First-principles data

compound & symmetry & theory & remark & result \\
\hline
monoclinic ZnCd$_2$Cl$_6$ & C2/m & DFT-LDA & - & unit cell volume 390.7 Å³; number of atoms in the cell 18; volume per atom 21.71 Å³ \\
hexagonal Ir$_6$VTi & P$\bar{6}$m2 & OFR2 & - & unit cell volume (8 atoms) 111.6 Å³ \\
ε-Fe & - & GGA-PBE & doubtful & unit-cell volume 20.33 Å³; number of atoms in the cell 2 \\
Ba2ZnO3 & C2/c & MACE-MPA-0 (machine-learned potential) & - & volume of the conventional unit cell (48 atoms) 879.6 Å³; volume per atom 18.33 Å³ \\
Fe2CoPd & Cmmm & EAM (force field) & - & unit-cell volume 100.2 Å³; number of atoms in the cell 8 \\
Li2CdSiSe3Te & Cm & GGA-PBEsol & - & volume of the unit cell (Z = 2) 396.8 Å³; volume per atom 24.80 Å³ \\
orthorhombic Ag$_2$GeSiTe$_4$ & Fmm2 & r2SCAN meta-GGA & - & volume of the unit cell 983.4 Å³; number of atoms in the cell 32 \\
cubic BiIrSc & F$\bar{4}$3m & GGA-PBEsol & - & volume of the unit cell 263.0 Å³; number of atoms in the cell 12; volume per atom 21.91 Å³ \\
Sr3Sn2GeTe6 & Pm & r2SCAN+rVV10 & - & cell volume (Z = 1) 420.4 Å³ \\
orthorhombic Ga$_6$RhRu$_5$ & Immm & r2SCAN meta-GGA & - & unit cell volume (Z = 2) 323.3 Å³ \\
monoclinic GaPON$_2$ & Cc & r2SCAN meta-GGA & - & cell volume V 251.2 Å³; number of formula units Z 4; volume per atom 12.56 Å³ \\
monoclinic O$_2$BrF & Cc & HSE06+D3 & - & unit cell volume 277.3 Å³; number of atoms in the cell 16 \\
tetragonal Al$_2$SrTe$_4$ & I422 & BEEF-vdW & - & volume of the unit cell (Z = 2) 489.4 Å³; volume per atom 34.96 Å³ \\
orthorhombic Sn$_8$AuPd & C222 & PET-OMat-S (machine-learned potential) & - & unit cell volume (Z = 2) 514.0 Å³ \\
BaSrNCl & R3m & GGA-PBE & - & volume of the conventional unit cell (hexagonal axes) 316.7 Å³; number of formula units Z 3 \\
Cs4H4TeSSe2 & Cm & r2SCAN meta-GGA & - & unit-cell volume 844.5 Å³; number of atoms in the cell 24 \\
orthorhombic SnGa$_3$Ba$_2$ & Pmm2 & r2SCAN meta-GGA & - & volume of the unit cell (Z = 1) 182.2 Å³; volume per atom 30.37 Å³ \\
orthorhombic Ti$_2$LaSrO$_6$ & Imm2 & r2SCAN+U & - & volume of the conventional unit cell (Z = 2) 242.6 Å³ \\
rhombohedral ZrBi$_2$SnO$_6$ & R3 & MACE-MPA-0+D3(BJ) (machine-learned potential) & - & volume of the unit cell (hexagonal axes, 30 atoms) 466.6 Å³ \\
orthorhombic TaHfSi & Ima2 & r2SCAN meta-GGA & - & unit-cell volume 205.5 Å³; number of formula units Z 4 \\
cubic WZnBa$_2$O$_6$ & Fm$\bar{3}$m & GGA-PBEsol & - & conventional cell volume 529.3 Å³; number of formula units Z 4 \\
trigonal Cd$_2$AsCl & P3m1 & PET-MAD-S 1.6 (machine-learned potential) & - & volume of the unit cell 117.5 Å³; number of atoms in the cell 4; volume per atom 29.37 Å³ \\
rhombohedral AlCuSeTe & R3m & PET-OMat-S (machine-learned potential) & - & unit cell volume (hexagonal axes) 304.7 Å³; number of atoms in the cell 12 \\
monoclinic K$_3$BAs$_2$ & C2/c & r2SCAN meta-GGA & - & conventional cell volume (Z = 4) 745.4 Å³ \\
trigonal Sn$_3$S$_2$Se & P$\bar{3}$m1 & MACE-MPA-0 (machine-learned potential) & - & unit-cell volume 156.0 Å³; number of formula units Z 1 \\
RuPtCuAl₃ intermetallic & I4/mmm & TM & - & unit cell volume (Z = 4) 317.9 Å³ \\
La2AlRhO6 & P21/c & r2SCAN+rVV10 & - & unit cell volume (Z = 2) 231.8 Å³ \\
tetragonal Bi$_2$ZnSrCs$_2$ & P$\bar{4}$m2 & HSE12 & - & conventional cell volume 255.8 Å³; number of formula units Z 1; volume per atom 42.63 Å³ \\
orthorhombic AlB$_4$As$_5$ & Imm2 & MACE-MPA-0 (machine-learned potential) & - & cell volume (20 atoms) 307.3 Å³ \\
monoclinic Mg$_3$RbCsSiAs$_4$ & P2 & DFT-LDA & - & unit cell volume 259.6 Å³; number of atoms in the cell 10 \\
NaHg2 & Fd-3m & r2SCAN meta-GGA & - & unit-cell volume 624.1 Å³; number of formula units Z 8 \\
Sr2N & R-3m & rev-vdW-DF2 & - & unit cell volume (hexagonal axes) 260.4 Å³; number of atoms in the cell 9 \\